PtS2 (R-3m), electrons
functional: HSE06 with spin–orbit coupling
thermopower at 300 K for a doping level of 1e+18 cm⁻³: -587 uV/K
thermopower at 300 K for a doping level of 1e+19 cm⁻³: -390 uV/K
thermopower at 300 K for a doping level of 1e+20 cm⁻³: -205 uV/K
thermopower at 300 K for a doping level of 1e+21 cm⁻³: -75 uV/K

Mg2Ir5SiB2 (#127)
functional: r2SCAN meta-GGA
average Bader charge of Mg: 1.66 e
average Bader charge of Ir: -0.93 e
average Bader charge of Si: 1.09 e
average Bader charge of B: 0.11 e

Y5SiSe4 (#87)
functional: r2SCAN meta-GGA
plasma frequency: 4.49 eV
square root of the mean-square Fermi velocity: 7.04 ×10⁵ m/s
electrical resistivity times electron MFP: 17.8 ×10⁻¹⁶ Ω m²
plasma frequency along the direction where it is lowest: 4.23 eV
maximum plasma energy ħω_p: 4.97 eV
figure of merit ρλ along the optimal transport axis: 15.2 ×10⁻¹⁶ Ω m²

RbInF4·2H2O (#15)
functional: r2SCAN meta-GGA
electron effective mass m*: 0.57 m₀

Er2Si2O7 (#14)
functional: r2SCAN meta-GGA
F_vib(50 K): 83 meV per atom
F_vib(100 K): 82 meV per atom
F_vib(200 K): 73 meV per atom
F_vib(298 K): 58 meV per atom
F_vib(600 K): -20 meV per atom
F_vib(1000 K): -176 meV per atom

Hf2ZrTiN4 (#166)
functional: anisotropic Eliashberg theory in r2SCAN
Tc within anisotropic Migdal-Eliashberg theory at the r2SCAN level: 11.8 K

SrSnF6 (#148)
functional: r2SCANh
theoretical band gap: 7.66 eV

C22H16Cd2N6O8 (#2)
functional: r2SCAN+rVV10
first-neighbor distance r(C–H): 1.08 angstrom
first-neighbor distance r(C–O): 1.25 angstrom
first-neighbor distance r(C–N): 1.32 angstrom
closest C–C contact distance: 1.38 angstrom
first-neighbor distance r(Cd–O): 2.24 angstrom